Crystal & Symmetry & Case & Method & Remark & Result \\
\hline
MgSn3Se4 & Cmmm & - & GGA-PBEsol & - & K$_0$ 58 GPa \\
CuGa$_4$Mg$_2$Pd & #38 & - & r2SCAN meta-GGA & - & average Bader volume of Mg 6.4 Å3; average Bader volume of Pd 23.5 Å3; average Bader volume of Cu 18.2 Å3; average Bader volume of Ga 19.2 Å3 \\
Ge$_6$Mn$_7$Zr$_4$ & #229 & - & r2SCAN meta-GGA & - & ε$_1$ at 633 nm 0.78; imaginary part of the dielectric constant at a wavelength of 633 nm 18 \\
Ga$_2$MnO$_8$Sb & #65 & - & r2SCAN+U & - & Mn–O nearest-neighbor distance 1.88 Å; Ga–O nearest-neighbor distance 1.94 Å; Sb–O nearest-neighbor distance 1.95 Å \\
Br$_7$Nb$_3$S & #156 & substitutional Te on the Br site, Wyckoff 3d, x = 0.83, y = 0.17, z = 0.73 & r2SCAN+rVV10 with HSE06 band edges & - & zero-phonon transition energy for hole capture by the q = -1 defect 1.00 eV; relaxation energy E$_{rel}$ (hole capture, initial charge -1) 0.19 eV; mean phonon energy of the q → q + 1 hole-capture transition with q = -1 32 meV; lower limit of the Huang-Rhys parameter for hole capture at q = -1 5.9; classical hole capture barrier (q = -1) 0.87 eV; luminescence peak if a centre of charge -1 captures a hole radiatively 0.81 eV \\
NbSi3 on amorphous ZrO2 & - & - & r2SCAN meta-GGA & a learned potential made the glass & Φ$_m$ of the separated electrode 4.67 eV; work per unit area to separate the interface without relaxation 1.64 J/m² \\
Ba$_2$H$_3$LaO$_6$Ti$_3$ & #194 & - & r2SCAN meta-GGA & - & theoretical electronic band gap 0.00 eV \\
Bi$_2$RuZr$_6$ & #157 & substitutional Hf on the Zr site (14-fold site), 1 in every 18 substituted & r2SCAN meta-GGA & - & D(E) averaged from about 0.4 eV below to about 0.4 eV above E$_F$ 0.845 states/eV per atom \\
CCoSiU & #129 & - & r2SCAN meta-GGA & - & abs(m$_{spin}$) on U (SOC) 1.13 μB \\
CaO$_6$Pb$_2$Zr & #99 & - & SCAN & - & m$_e$* 0.29 mₑ \\
PbCl2-type barium bromochloride & #62 & H at an interstitial site & the study of a defect (r2SCAN+rVV10, against HSE06's band edges) & - & defect formation energy for a midgap Fermi level, minimized over the allowed atomic chemical potentials 2.15 eV \\
AgMg$_2$Pd$_3$ & #65 & - & r2SCAN meta-GGA & - & K$_0$ 118 GPa \\
CrSi$_2$Ti$_2$ & #127 & - & r2SCAN meta-GGA & - & DOS at the Fermi level 0.44 per eV per atom \\
Ba$_2$IrO$_6$Pd & #225 & lattice parameters set to Ba$_2$IrNiO$_6$ values & DFT-LDA & doubtful: a missing or small moment may come from starting with too little spin, or none & magnetic moment per atom 0.00 μB/atom \\
C$_3$Ge$_7$Si$_4$ & #8 & substitutional Sn on the C site (site 1 of 3), 1 in every 9 substituted & r2SCAN meta-GGA & - & lattice constant a 6.396 Å; b lattice parameter 3.692 Å; length of lattice vector c 21.26 Å; average distance from the dopant atom to the nearest neighboring atom 2.472 Å; relative change in volume per atom 3.780 % \\
InGa3As4 & Pm-3m & - & MACE-MPA-0 (machine-learned potential) & - & K$_0$ 69 GPa \\
CuIr$_4$Rh$_5$ & #123 & - & r2SCAN meta-GGA & - & imaginary dielectric function ε$_2$ (interband only) at 3 eV 16; imaginary dielectric function ε$_2$ (interband only) at 5 eV 4.4 \\
Al3InGa4P6Sb2 & Pm & - & r2SCAN-L & doubtful: it includes the strain energy of another functional's geometry & excess enthalpy over a mechanical mixture of R3m In$_2$Ga$_2$P$_3$Sb and R3m Al$_2$Ga$_2$P$_3$Sb 1.398 meV per atom \\
MgZr3 & Pm-3m & - & r2SCAN meta-GGA & - & mass per unit volume 5.506 g cm⁻³; mean nearest-neighbour distance 3.167 Å; lattice constant a 4.479 Å; average Zr-site bond length (12 nearest neighbors) 3.167 Å \\
Bi$_4$MgTe$_7$ & #164 & T/K = 300 & r2SCAN+rVV10 & - & phonon frequency below which 50% of the heat is carried for a grain size of 100 nm 34 cm⁻¹; phonon frequency below which 90% of the heat is carried for a grain size of 100 nm 92 cm⁻¹ \\
Ba$_2$Bi$_2$Ca$_2$Se & #139 & - & r2SCAN with spin–orbit coupling & The undoped crystal's own electrons and holes change the coefficient by 10 μV/K or more up to 10¹⁸ per cm³ at 600 K and up to 10¹⁹ at 900 K, and the second set's often at heavier doping and lower temperature too. Those values hang on the gap, and on giving electrons and holes the same relaxation time. r2SCAN usually makes a gap too narrow. HSE06 gives these bands a gap of 0.45 eV & Seebeck coefficient at zero doping and T = 300 K 52 μV/K; Seebeck coefficient at zero doping and T = 600 K 20 μV/K; Seebeck coefficient at zero doping and T = 900 K 13 μV/K \\
CsRbGa2Cl8 & R-3 & - & r2SCAN with spin–orbit coupling & - & SOC-induced valence-band spin splitting 0.00 meV; k-linear spin-splitting coefficient of the valence band 0.00 eV Å; magnitude of the conduction-band spin splitting 0.00 meV; coefficient α of the linear-in-k spin splitting in the conduction band 0.00 eV Å \\
CaCuP$_2$ & #63 & - & r2SCAN meta-GGA & - & modulus of elasticity in shear 32.6 GPa; elastic modulus 86.9 GPa; Poisson ratio 0.33; mass per unit volume 3.96 g cm⁻³; K 85.4 GPa; universal anisotropy 1.9 \\
chalcopyrite magnesium silicon arsenide & #122 & Si on the Mg site, in the growth limit that most favours this defect & r2SCAN with HSE06 band edges & - & defect formation energy ΔH$_D$,q (q = +2, E$_F$ = E$_V$) -0.23 eV; defect formation energy ΔH$_D$,q (q = +1, E$_F$ = E$_V$) 0.72 eV; defect formation energy ΔH$_D$,q (q = 0, E$_F$ = E$_V$) 1.96 eV; defect formation energy ΔH$_D$,q (q = -1, E$_F$ = E$_V$) 4.10 eV; defect formation energy ΔH$_D$,q (q = -2, E$_F$ = E$_V$) 6.26 eV \\
chalcopyrite ZnSnP2 & I-42d & Ta substituting for Zn, 1 in 8 & GGA-PBEsol & doubtful: the moment doesn't fit the electron count, so bands are partly filled on this k-mesh & net μ$_{spin}$ per cell 1.223 μB; maximum local spin moment 0.438 μB \\
orthorhombic perovskite lanthanum indate & - & substitutional Mg on the In site & r2SCAN with HSE06 band edges & - & (-/0) level relative to the valence band maximum 0.61 eV; (-/0) level's depth below the conduction band minimum 3.70 eV \\
CsSe$_3$TbZn & #63 & Cs on the Tb site & r2SCAN+rVV10 with HSE06 band edges & further charges may be stable & zero-phonon line for electron capture in charge state -1 1.78 eV; lattice reorganization energy λ (e⁻ capture, initial q = -1) 0.62 eV; average phonon energy ⟨ħω⟩ for electron trapping at a defect of charge -1 16 meV; lower limit of the Huang-Rhys parameter for electron capture at q = -1 38.4; classical CC-diagram barrier to nonradiative electron trapping by a defect of charge -1 0.55 eV; photoluminescence peak energy for radiative recombination of a conduction-band electron with the defect in charge state -1 1.16 eV \\
rhombohedral Sr$_2$NI(0001)/orthorhombic Ba$_3$P$_4$(010) & - & - & r2SCAN+rVV10 with HSE06 band edges & - & valence band offset of the film with respect to the substrate -1.93 eV; conduction band offset of the film with respect to the substrate -0.20 eV \\
AsLa$_2$Pd$_2$Si & #187 & - & r2SCAN meta-GGA & - & silicon 3p occupation number per atom 3.1; E$_F$-referenced center of mass of the occupied Si 3p partial DOS -1.94 eV; arsenic 4s occupation number per atom 1.5; E$_F$-referenced center of mass of the occupied As 4s partial DOS -11.04 eV; arsenic 4p occupation number per atom 3.8; E$_F$-referenced center of mass of the occupied As 4p partial DOS -2.91 eV \\
ordered Sr$_{0.75}$Ca$_{0.25}$Se & #221 & - & HSE06@PBE & - & theoretical electronic band gap 3.09 eV \\
ordered InSb$_{0.75}$As$_{0.25}$ & #215 & Ga at infinite dilution & r2SCAN+rVV10 & it replaces In; with a chemical potential of -0.4 eV for the replaced atom & solution energy E$_{sol}$ (elemental solute reference) -0.34 eV \\
Ni$_3$S$_2$Se$_2$V & #35 & - & r2SCAN meta-GGA & - & K$_0$ 48 GPa \\